When Zn2Si2As3P (C2) is calculated with r2SCAN meta-GGA, the average on-site harmonic force constant for zinc is 111 N/m, the average on-site harmonic force constant for silicon is 220 N/m, the average on-site harmonic force constant for arsenic is 188 N/m and the average on-site harmonic force constant for phosphorus is 199 N/m.

When orthorhombic Hf3Pt4Si4 (hafnium platinum silicide) (Immm, #71) is calculated with r2SCAN meta-GGA, the average net Bader charge per Hf atom is 1.71 e, the average net Bader charge per Pt atom is -1.55 e and the average net Bader charge per Si atom is 0.27 e.

When orthorhombic BaPd5P3 (barium palladium phosphide) (Cmcm, #63) is calculated with r2SCAN meta-GGA, the average net Bader charge per Ba atom is 1.34 e, the average net Bader charge per Pd atom is -0.10 e and the average net Bader charge per P atom is -0.28 e.

We ran r2SCAN+rVV10 on a (001)-oriented monoclinic BaAuSbTe3 surface (P2_1/m, #11) (top layer Te, then Sb, Te and Ba) and found that its outward shift δz of outer Te atoms with respect to mid-slab is -0.02 Å.

When cubic Cr2V2OF6 (Fd-3m, #227) is calculated with r2SCAN+U, the electric field gradient V_zz at F is -2.37 ×10²¹ V/m² and the quadrupole asymmetry parameter for fluorine is 0.57.

When a F–vacancy defect pair (F_O–V_Sn) in rutile tin dioxide is calculated with HSE06 hybrid DFT (remark: the host may rearrange around F_O–v_Sn(+1); F_O–v_Sn can rearrange into a lower defect; v_Sn(0) can rearrange into a lower defect; the host may rearrange around v_Sn(0); v_Sn can rearrange into a lower defect), the binding energy of the complex (isolated defects minus complex) for F_O^+1 + V_Sn^0 -> (F_O–V_Sn)^+1 is 1.48 eV.

When tetragonal ordered Cs0.5Li0.5GaS2 (I-4, #82) is calculated with r2SCAN meta-GGA (remark: doubtful), the hole effective mass (harmonic mean over directions) is 1.192 m_e.

When monoclinic La-Au-In compound La8Au2In (C2/m, #12) is calculated with r2SCAN meta-GGA, the minimum lanthanum–gold bond distance d_min is 3.02 Å and the minimum lanthanum–indium bond distance d_min is 3.48 Å.

We ran vdW-DF on tetragonal zirconium germanate (ZrGeO4) (I4_1/a, #88) (+6.75% shear, axes [100] and [001]) (remark: doubtful) and found that its m_e* is 1.00 m_e.

We ran r2SCAN with HSE06 band edges on O at the Sb position (O_Sb) in tetragonal Zr2Pt2GaSb (zirconium platinum gallium antimonide) (I-42d, #122) (remark: further charges may be stable) and found that its (-1/0) charge transition level above the VBM is 0.41 eV, its (-1/0) charge transition level below the CBM is 0.99 eV, its (-2/-1) charge transition level above the VBM is 0.99 eV, its (-2/-1) charge transition level below the CBM is 0.41 eV, its (-3/-2) charge transition level above the VBM is 1.13 eV and its (-3/-2) charge transition level below the CBM is 0.27 eV.

We ran r2SCAN+U on orthorhombic Ba2YCr3O7 (barium yttrium chromium oxide) (Pmmm, #47) (calculated at 300 K) and found that its κ_L,a is 5.8 W/(m K), its LTC along the b-axis is 6.7 W/(m K) and its lattice thermal conductivity along the c axis is 4.7 W/(m K).

We ran SCAN+rVV10 on HfPt2Ga (P63/mmc) (+1.5% biaxial strain in the (11-20) plane, other dimensions held) and found that its density of states within about 0.2 eV of the Fermi energy is 0.360 states/eV per atom, its elastic strain energy is 11.38 meV/atom and its average in-plane normal stress (+ tensile, − compressive) is 6.947 GPa.

When orthorhombic NiRh2Te2 (nickel rhodium telluride) (Ibam, #72) is calculated with r2SCAN meta-GGA, the L* is 80, the redness (a*) is 0.00, the CIE 1976 b* coordinate is 0.00 and the C* is 0.00.

We ran GGA-PBEsol on rhombohedral Ga3Al2N4P (R3m, #160) (ε_biax = -1% in the (10-10) plane) and found that its lowest Γ-point phonon frequency excluding acoustic modes (imaginary reported as negative) is 61.69 cm⁻¹.

When rhombohedral Ba-Ni compound BaNi3 (R-3m, #166) (ε_biax = -1.5% in the (0001) plane) is calculated with MACE-MPA-0 (machine-learned potential), the volume per atom is 19.6 Å³ per atom.

We ran HSE06 hybrid DFT on orthorhombic ordered CrTeI0.5Cl0.5 (Pmm2, #25) and found that its calculated energy band gap is 0.00 eV.